With r2SCAN+rVV10, we obtain for monoclinic NaTl2InBr4 in P2/m an electron effective mass along [010] of 0.30 m_0, an effective electron mass m*e (∥ [101]) of 0.32 m_0 and an effective electron mass m*e (∥ [10−1]) of 0.49 m_0.
Calculations on rhombohedral CdMn3Cl8 in R-3m with r2SCAN+U+rVV10 yield a conduction-band effective mass parallel to the ab plane of 0.52 m_0 and a me*[001] of 1.4 m_0.
Calculations on hexagonal Na3Sr3GaP4 in P6_3mc with r2SCAN+rVV10 yield a conduction-band effective mass parallel to the ab plane of 0.29 m_0 and a me*[001] of 0.39 m_0.
With r2SCAN+rVV10, we obtain for monoclinic Fr2CeAg2Te4 in C2/m an electron effective mass along [010] of 9.3 m_0.
Calculations on SbP3O9 in C2221 with DFT (r2SCAN) yield a me*[001] of 0.67 m_0, an electron effective mass along a of 2.1 m_0 and an electron effective mass along [010] of 3.0 m_0.
With DFT (r2SCAN), we obtain for monoclinic Li2Ca5F12 in C2/m an electron effective mass along [010] of 0.60 m_0, an electron effective mass along a of 0.63 m_0 and a me* (⊥ ab) of 0.70 m_0.
Calculations on tetragonal K2HfBr5Cl in I4mm with r2SCAN+rVV10 yield a conduction-band effective mass parallel to the ab plane of 0.99 m_0 and a me*[001] of 21 m_0.
With DFT (r2SCAN), we obtain for BaPr2Ti3O10 in Cmcm an electron effective mass along a of 0.44 m_0 and a me*[001] of 0.50 m_0.
With r2SCAN+U, we obtain for rhombohedral CsK2Mo3F12 in R-3m a conduction-band effective mass parallel to the ab plane of 1.1 m_0 and a me*[001] of 34 m_0.
With r2SCAN+U, we obtain for V3O4F2 in P21 an electron effective mass along [010] of 7.2 m_0, a me* at 2° from [10−1] of 12 m_0 and a me* at 20° from [101] of 19 m_0.
With r2SCAN+U, we obtain for tetragonal CeCmV2O8 in I-4m2 a conduction-band effective mass parallel to the ab plane of 1.3 m_0 and a me*[001] of 0.71 m_0.
Calculations on orthorhombic VSbS3 in Pnma with r2SCAN+rVV10 yield an electron effective mass along [010] of 2.0 m_0, a me*[001] of 2.3 m_0 and an electron effective mass along a of 2.9 m_0.
With r2SCAN+rVV10, we obtain for Ba4PbS5 in I4 a conduction-band effective mass parallel to the ab plane of 0.48 m_0 and a me*[001] of 0.52 m_0.
With DFT (r2SCAN), we obtain for tetragonal CsTlPbF4 in I4mm a conduction-band effective mass parallel to the ab plane of 0.82 m_0 and a me*[001] of 4.9 m_0.
With r2SCAN+rVV10, we obtain for K3NaZr2Te6 in C2/m an electron effective mass at 2° from the a axis of 1.1 m_0, an electron effective mass along [010] of 1.8 m_0 and an electron effective mass at 2° from the normal to the ab plane of 2.8 m_0.
Calculations on monoclinic SrRuO3 in Cm with DFT (r2SCAN) yield an electron effective mass along [010] of 7.3 m_0, an electron effective mass at 6° from the normal to the ab plane of 8.3 m_0 and an electron effective mass at 6° from the a axis of 28 m_0.